First-principles data

Q: What does DFT (r2SCAN) give for the hexagonal Ni2Si (10-10) surface (top layer NiSi, then 2 Ni)?
A: The E_surf is 2.2 J m-2.

Q: What does DFT (r2SCAN) give for the W2Zn2SrBa3O12 (01-12) surface (space group R3m)?
A: The E_surf is 1.0 J m-2.

Q: What does r²SCAN+rVV10 give for the YLa5P6 (1 3 1) surface (space group C2/m) (top layer YLa5P6, then YLa5P6)?
A: The E_surf is 0.8 J m-2.

Task: estimate the DFT (r2SCAN) result for the Al2Au3Sr (0 0 1) surface (space group Pnma) (top layer Sr (out of SrAu), then Au (out of SrAu) and 2 Al).
Answer: E_surf 1.1 J m-2

Task: estimate the DFT (r2SCAN) result for the (100) surface of Ni (space group Fm-3m) (ending in Ni over Ni).
Answer: E_surf 2.6 J m-2
Experimentally, Ni (Fm-3m) has a mean surface energy of 2.28 J/m² (crystal-vapor).

Task: estimate the DFT (r2SCAN) result for the (100) surface of Sr2GaGeP (space group P21/m).
Answer: E_surf 0.4 J m-2

Q: What does r²SCAN+rVV10 give for the Sn3Ir2 (0 1 0) surface (space group C2/c) (12.0 Å film) (remark: doubtful: it includes the strain energy of another functional's geometry)?
A: The E_surf is 1.3 J m-2.

Q: What does DFT (LDA) give for the NiZr3 (1 1 0) surface (space group Cmcm) (12.3 Å film) (remark: doubtful: it includes the strain energy of another functional's geometry)?
A: The E_surf is 2.2 J m-2.

Q: What does MACE-MPA-0 (machine-learned potential) give for the (010) surface of Ru3NiAl6 (space group Amm2) (6.5 Å film)?
A: The E_surf is 1.6 J m-2.

Q: What does DFT (r2SCAN) give for the (20-1) surface of Cu2HgGeTeSe3 (space group Cm)?
A: The E_surf is 0.4 J m-2.

Q: What does optB88-vdW give for the Cu5NiPt2 (11-20) surface (space group R3m) (5.3 Å film) (remark: doubtful: it includes the strain energy of another functional's geometry)?
A: The E_surf is 2.1 J m-2.

Q: What does r²SCAN+rVV10 give for the SrTl2Sb4Si4O20 (0 2 1) surface (space group Pc) (remark: perhaps lowered by a distortion)?
A: The E_surf is 1.4 J m-2.

Task: estimate the DFT (r2SCAN) result for the CrNdOSe2 (4 0 -1) surface (space group C2/m) (remark: perhaps lowered by a distortion).
Answer: E_surf 1.1 J m-2

Q: What does r²SCAN+rVV10 give for the (20-1) surface of Na4Sn2Bi5 (space group P2/m) (remark: perhaps lowered by a distortion)?
A: The E_surf is 0.3 J m-2.

Task: estimate the r²SCAN+U result for the (11-1) surface of Ni15PdSi8O32 (space group C2/m).
Answer: E_surf 1.6 J m-2

Q: What does DFT (r2SCAN) give for the Co2CaP2 (0 0 1) surface (space group I4/mmm) (top layer a half-occupied layer of Ca, then P)?
A: The E_surf is 1.1 J m-2.

Task: estimate the r²SCAN+rVV10 result for the Se8S (5 1 0) surface (space group C2).
Answer: E_surf 0.2 J m-2

Q: What does DFT (r2SCAN) give for the AlMg3N (2 1 1) surface (space group Pm-3m)?
A: The E_surf is 1.1 J m-2.

Task: estimate the r²SCAN+D4 result for the hexagonal GeSb4Te7 (10-12) surface (space group P-3m1).
Answer: E_surf 0.4 J m-2

Q: What does DFT (r2SCAN) give for the Co2PrB2C (1 0 1) surface (space group I4/mmm) (top layer a half-occupied layer of Pr, then Co)?
A: The E_surf is 1.9 J m-2.

Q: What does r²SCAN+rVV10 give for the (001) surface of RhSnTe (space group P21/c)?
A: The E_surf is 1.0 J m-2.

Task: estimate the DFT (r2SCAN) result for the IrBiSr2O6 (1 1 1) surface (space group P2_1/c) (top layer O, then O and 2 O).
Answer: E_surf 0.7 J m-2

Q: What does rMS-RPBEl give for the CuUSb2 (1 0 0) surface (space group P4/nmm) (6.4 Å film) (remark: doubtful: it includes the strain energy of another functional's geometry)?
A: The E_surf is 0.9 J m-2.

Q: What does r²SCAN+rVV10 give for the CdMgNd2Fr2Po6 (1 0 1) surface (space group P2_1/m)?
A: The E_surf is 0.3 J m-2.

Q: What does DFT (r2SCAN) give for the (001) surface of Ta2Ge (space group Pnma) (ending in Ta over Ge)?
A: The E_surf is 2.3 J m-2.

Task: estimate the DFT (r2SCAN) result for the (331) surface of ScTaOs2 (space group Fm-3m).
Answer: E_surf 3.1 J m-2

Task: estimate the DFT (r2SCAN) result for the Sn2Ag3Ge3P6 (2 1 1) surface (space group I-43m) (remark: may be polar).
Answer: E_surf 0.8 J m-2

Task: estimate the MACE-MPA-0 (machine-learned potential) result for the (10-10) surface of ScIn2N3 (space group P-3m1) (5.6 Å film).
Answer: E_surf 1.7 J m-2

Task: estimate the DFT (r2SCAN) result for the (10-11) surface of Ca3Au4 (space group R-3) (ending in half a plane of Au over Ca, Au and Au).
Answer: E_surf 0.8 J m-2

Q: What does DFT (r2SCAN) give for the Al2BeSiN4 (1 0 2) surface (space group I-42m) (top layer Al2BeSiN4, then Al2BeSiN4)?
A: The E_surf is 2.6 J m-2.

Q: What does vdW-DF-C09 give for the CdMg4Te5 (11-20) surface (space group R3m) (6.8 Å film) (remark: doubtful: it includes the strain energy of another functional's geometry)?
A: The E_surf is 0.5 J m-2.

Task: estimate the DFT (r2SCAN) result for the NiVGe (0 0 1) surface (space group Pnma) (top layer V, then Ge).
Answer: E_surf 2.2 J m-2